Simulation summary

Q: What does r2SCAN, against HSE06's band edges give for cobalt in an interstitial position (Co_i) in K2NiF4-type Ca2SiO4?
A: The defect's acceptor level, above the valence-band top is 5.13 eV and the defect's deepest level, from the nearer band edge is 2.16 eV.